Compound & Space group & Case & Method & Remark & Result \\
\hline
BaZnO$_{2}$ & P3$_{1}$21 & zinc vacancy (VZn) & r2SCAN with HSE06 band edges & further charges may be stable & emission FWHM at 300 K for electron capture in charge state -1 0.54 eV \\
kiddcreekite (Cu$_{6}$SnWS$_{8}$) & - & antimony-on-tin substitution (SbSn) & r2SCAN with HSE06 band edges & - & 300 K emission peak width (FWHM) for capture of a VBM hole by the 0 charge state 0.27 eV \\
Hf$_{3}$O$_{3}$N$_{2}$ & Cm & aluminum-on-hafnium substitution (AlHf), Wyckoff position 2a (0.73, 0, 0.88) & r2SCAN with HSE06 band edges & - & emission FWHM at 300 K for electron capture in charge state 0 0.64 eV \\
BaTa$_{2}$O$_{6}$ & P$\bar{3}$1m & nitrogen-on-oxygen substitution (NO) & r2SCAN with HSE06 band edges & further charges may be stable & emission FWHM at 300 K for electron capture in charge state 0 0.79 eV \\
ordered Mg$_{0.5}$Zn$_{0.5}$O & P3m1 & magnesium vacancy (VMg) & r2SCAN with HSE06 band edges & - & emission FWHM at 300 K for electron capture in charge state -1 0.55 eV \\
HfGe2O6 & C2/c & interstitial O & r2SCAN with HSE06 band edges & further charges may be stable & 300 K emission peak width (FWHM) for capture of a VBM hole by the -2 charge state 0.67 eV \\
delafossite CuAlO2 & R-3m & interstitial Al & r2SCAN with HSE06 band edges & further charges may be stable & emission FWHM at 300 K for electron capture in charge state +2 0.39 eV \\
Cs$_{2}$GeCl$_{6}$ & Fm$\bar{3}$m & chlorine vacancy (VCl) & r2SCAN+rVV10 with HSE06 band edges & - & 300 K emission peak width (FWHM) for capture of a VBM hole by the 0 charge state 0.63 eV \\
Li$_{2}$CaGeO$_{4}$ & I$\bar{4}$2m & nitrogen-on-oxygen substitution (NO) & r2SCAN with HSE06 band edges & - & emission FWHM at 300 K for electron capture in charge state 0 0.68 eV \\
SiSe$_{2}$ & P2$_{1}$/c & selenium interstitial ($\mathrm{Se_{i}}$) & r2SCAN+rVV10 with HSE06 band edges & further charges may be stable & emission FWHM at 300 K for electron capture in charge state +1 0.26 eV \\
HfMo$_{2}$O$_{8}$ & P$\bar{3}$1c & chlorine-on-oxygen substitution (ClO), crystallographic site 12i, (x, y, z) = (0.05, 0.36, 0.8) & r2SCAN+rVV10 with HSE06 band edges & further charges may be stable & 300 K emission peak width (FWHM) for capture of a VBM hole by the 0 charge state 0.71 eV \\
Ba$_{2}$LaNbO$_{6}$ & C2/m & zirconium-on-lanthanum substitution (ZrLa) & r2SCAN with HSE06 band edges & further charges may be stable & emission FWHM at 300 K for electron capture in charge state +2 0.41 eV \\
6H-SiC & P63mc & Co on Si's site, site 2b at 1/3 2/3 0.17 & r2SCAN with HSE06 band edges & - & emission FWHM at 300 K for electron capture in charge state +1 0.42 eV \\
MgSe$_{2}$O$_{5}$ & Pbcn & aluminum-on-magnesium substitution (AlMg) & r2SCAN with HSE06 band edges & - & 300 K emission peak width (FWHM) for capture of a VBM hole by the 0 charge state 0.77 eV \\